{"compound": "Hg1 S1 Se3 Zn3", "space_group": "P3m1", "method": "Stillinger-Weber (force field)", "volume of the unit cell [Å³]": 186.3, "number of atoms in the cell": 8}
{"compound": "Ba1 Cu1 Ga1 P2", "space_group": "P2₁/c", "method": "HSE06 hybrid DFT", "volume of the unit cell [Å³]": 824.8, "number of atoms in the cell": 40, "volume per atom [Å³]": 20.62}
{"compound": "W", "space_group": "Im-3m", "method": "rVV10", "volume of the unit cell (2 atoms) [Å³]": 32.79}
{"compound": "Al3 In3 P5 Sb1", "space_group": "Cm", "method": "DFT-LDA", "volume of the unit cell (24 atoms) [Å³]": 567.9, "volume per atom [Å³]": 23.66}
{"compound": "Al2 Au8 Y1", "space_group": "C2/m", "method": "r2SCAN meta-GGA", "volume of the unit cell (22 atoms) [Å³]": 400.6}
{"compound": "Al1 Cu1 Te2", "space_group": "I-42d", "method": "r2SCAN meta-GGA", "volume of the unit cell [Å³]": 438.1, "number of atoms in the cell": 16, "volume per atom [Å³]": 27.38}
{"compound": "Ni6 Pd1 W1", "space_group": "P4/mmm", "method": "PET-OMat-S (machine-learned potential)", "volume of the unit cell (8 atoms) [Å³]": 95.48}
{"compound": "Ba2 Bi1 Nb1 O6", "space_group": "C2/m", "method": "r2SCAN+rVV10", "volume of the unit cell (20 atoms) [Å³]": 312.2}
{"compound": "Ru2 Si1", "space_group": "Pnma", "method": "DFT (PBEsol)", "volume of the unit cell (12 atoms) [Å³]": 154.4}
{"compound": "Al2 Ge2 Th1", "space_group": "P-3m1", "method": "r2SCAN meta-GGA", "volume of the unit cell (Z = 1) [Å³]": 108.9}
{"compound": "C1 Cd1 N2", "space_group": "R-3m", "method": "DFT (PBEsol)", "volume of the unit cell (hexagonal axes) [Å³]": 157.1, "number of atoms in the cell": 12, "volume per atom [Å³]": 13.09}
{"compound": "Cd1 Pb1 Se6 Sn4", "space_group": "C2/m", "method": "DFT (PBEsol)", "volume of the unit cell (Z = 2) [Å³]": 626.8, "volume per atom [Å³]": 26.12}
{"compound": "Ge1 S1", "space_group": "R3m", "method": "DFT (PBE)", "volume of the unit cell (hexagonal axes, Z = 3) [Å³]": 126.1, "volume per atom [Å³]": 21.01}
{"compound": "Sr2FeAuO6", "space_group": "R-3", "method": "MACE-MPA-0 (machine-learned potential)", "remark": "not the ground state", "volume of the unit cell (hexagonal axes, Z = 3) [Å³]": 389.8, "volume per atom [Å³]": 12.99}
{"compound": "Ag2FeGeSe4", "space_group": "Pmn21", "method": "DFT (PBEsol)", "remark": "not the ground state", "volume of the unit cell [Å³]": 380.9, "number of atoms in the cell": 16}
{"compound": "high quartz (SiO₂)", "method": "PBE+D3(BJ)", "volume of the unit cell [Å³]": 124.6, "number of formula units Z": 3}